DFT results

Crystal & Symmetry & Theory & Result \\
\hline
HgMgSe2 & I-42d & PET-OMat-S (machine-learned potential) & cell volume V (16 atoms) 460.5 Å³; volume per atom 28.78 Å³ \\
Hf4Te3Se & I4mm & rVV10 & cell volume V 398.9 Å³; number of atoms in the cell 16; volume per atom 24.93 Å³ \\
MgCd3S4 & Pmn21 & r2SCAN & cell volume V 394.9 Å³; number of formula units Z 2; volume per atom 24.68 Å³ \\
SrNa$_{4}$P$_{2}$ & R$\bar{3}$m & HSE06 & cell volume V (hexagonal axes) 499.2 Å³; number of atoms in the cell 21 \\
Mg2TaCu3As4 & P-42m & HSEsol & cell volume V 201.5 Å³; number of formula units Z 1 \\
TlDy$_{15}$O$_{25}$ & P1 & HSEsol & cell volume V 587.5 Å³; number of formula units Z 1; volume per atom 14.33 Å³ \\
AgTlTe$_{2}$ & I$\bar{4}$m2 & LAK & cell volume V (8 atoms) 263.5 Å³ \\
NbHfPb$_{2}$O$_{6}$ & I4/mmm & r2SCAN & cell volume V 274.9 Å³; number of formula units Z 2 \\